DFT results

Within r2SCAN, IrSc₆Sb₂ in P6̄2m, no. 189 is found to have an interband ε2 (3 eV) of 13 and an interband ε2 (5 eV) of 8.4. BiPdBa in P6̄m2, no. 187 was studied in r2SCAN+rVV10, where its interband ε2 (3 eV) equals 5.1 and its interband ε2 (5 eV) equals 5.1.